Task: estimate the DFT (r2SCAN) result for Ca2Ir2GaSn3 (Cm).
Answer: volume-normalized absorption cross section of a small nanosphere in water (400–700 nm) 18 μm²/μm³ and volume-normalized absorption cross section of a small nanosphere in water (700–1350 nm) 6.8 μm²/μm³

Task: estimate the DFT (r2SCAN) result for SrMg4Pd2 (P4_2/mnm).
Answer: volume-normalized absorption cross section of a small nanosphere in water (400–700 nm) 27 μm²/μm³ and volume-normalized absorption cross section of a small nanosphere in water (700–1350 nm) 3.8 μm²/μm³